Simulation summary

[DFT (r2SCAN)] ScCuP2 (space group P21/m, monoclinic): room-temperature resistivity = 36.8 μΩ·cm
[DFT (r2SCAN)] alpha-Zr (space group P63/mmc, hexagonal): room-temperature resistivity = 42.0 μΩ·cm; vs lab value: resistivity 41 μΩ cm (α, hcp, 298 K)